Computed values

BaAgH₃ [Pm3̄m] (temperature: 100) was studied in self-consistent phonons (a learned potential corrected by r2SCAN, on DFT's structure as the potential relaxed it when warm), where its static frequency of the softest supercell mode at 100 K from SCPH with an r2SCAN-corrected MLIP equals 39 1/cm, its static frequency of the softest cell-doubling mode at 100 K (SCPH, r2SCAN-corrected potential) equals 50 1/cm, its static ω(Γ) of the lowest optical branch at T = 100 K (SCPH, ML potential corrected to r2SCAN) equals 79 1/cm, its anharmonicity score σ^A at 100 K from SCPH using an r2SCAN-corrected MLIP equals 0.47, its vibrational free energy at 100 K from SCPH with an r2SCAN-corrected potential equals 77.9 meV per atom and its lattice vibrational entropy at T = 100 K (SCPH, ML force field corrected to r2SCAN) equals 46.5 J/(mol K).